formula, space group, case, method, remark, effective mass of electrons [m_0], experiment
lutetium bromide, #12, -, r²SCAN+rVV10, -, 0.95, -
strontium bismuth tantalum oxide (Sr2BiTaO6), #12, -, r²SCAN, -, 0.55, -
Mg3Pb3Se5Te, P3m1, -, r²SCAN, -, 0.66, -
NaPtPuO6, P-31c, -, r²SCAN, -, 5.60, -
potassium uranium titanium sulfide (K2UTiS6), #8, -, r²SCAN, -, 2.10, -
C5FeS5, #15, -, rVV10, -, 2.83, -
C30H35N3O4, #1, -, r²SCAN+rVV10, -, 7.40, -
titanium ruthenium bismuth antimonide (Ti2Ru3BiSb), #160, superlattice period 2 + 2, PBEsol, doubtful: the gap is so narrow that the bands may be inverted, 0.71, -
cesium copper beryllium sulfide (CsCuBeS2), #67, -, r²SCAN, -, 0.56, -
CsScP2Se4S3, C2, -, r²SCAN+rVV10, -, 0.66, -
C3Br5AuClN, #11, -, optB88-vdW, doubtful: the cell's symmetry or starting geometry may have kept it from a lower structure, 1.64, -
C17H10Br2O4S, #2, -, r²SCAN+rVV10, -, 7.10, -
rubidium potassium ruthenium chloride (RbKRuCl6), #149, -, r²SCAN+rVV10, -, 24.00, -
C12H6Te6, #15, -, r²SCAN+D3(BJ)-ATM+SOC, doubtful, 1.50, -
CsRbGa3 intermetallic, #139, -, r²SCAN, -, 0.16, -
Bi3SbSeTe5, #8, -, r²SCAN+D3(BJ), -, 0.12, -
francium copper plutonium telluride (FrCuPuTe3), #63, -, r²SCAN+rVV10, -, 17.00, -
Mg2TeI2, R-3m, -, r²SCAN+rVV10, -, 0.38, -
C2H7N3S2, #2, under 1 GPa, PBEsol+D3, -, 1.52, -
SbClF3, #6, -, r²SCAN+rVV10, -, 0.87, -
MoSe2, P-6m2, at 0.5 GPa, mTASK, doubtful, 0.79, MoSe2 (P63/mmc): electron mass 0.8 m_e (monolayer)
strontium gallium tantalum oxide (SrGaTaO5), #15, -, r²SCAN, -, 0.86, -
ordered Hf0.25Zr0.75Se2, #166, -, r²SCAN+rVV10, -, 0.51, -
LaFeO2(O2), P-1, -, r²SCAN+U, -, 4.30, -